DFT results

* triclinic C14H20CuN4O12Zn [P-1, triclinic]: r²SCAN+rVV10 mean electron effective mass 7.20 m_e
* ScNiGa2 [Cmcm]: r2SCAN meta-GGA states at the Fermi level 0.37 per eV per atom
* monoclinic Cu2Ca4S5O [C2/m, monoclinic]: MACE-MPA-0 (machine-learned potential) volume 19.8 Å³/atom
* rhombohedral Pb4MgS3Se2 [R3m, rhombohedral]: HSE06 hybrid DFT mean electron effective mass 0.88 m_e
* K on AlAs(110): r2SCAN meta-GGA interface energy 0.03 J/m²
* triclinic Ti2Rb5F12 [P1, triclinic]: r²SCAN+U electrons per atom (filled shells, Rb 4p) 6.0, band centre from the valence band top (filled shells, Rb 4p) -11.60 eV, electrons per atom (filled shells, Ti 3d) 1.8, band centre from the valence band top (filled shells, Ti 3d) -5.73 eV, electrons per atom (filled shells, F 2p) 5.7, band centre from the valence band top (filled shells, F 2p) -5.87 eV
* orthorhombic BiInAg [Immm, orthorhombic]: r²SCAN+rVV10 electrons per atom (filled shells, Ag 4d) 9.8, band centre from the Fermi level (filled shells, Ag 4d) -5.30 eV, electrons per atom (filled shells, In 5s) 1.3, band centre from the Fermi level (filled shells, In 5s) -5.23 eV, electrons per atom (filled shells, In 5p) 2.0, electrons per atom (filled shells, Bi 6s) 1.9
* ZnFeO2 [P-4m2]: r²SCAN+U largest atomic moment 3.30 μB, magnetisation 0.00 T, lead of parallel spins over the best other order -96 meV per magnetic atom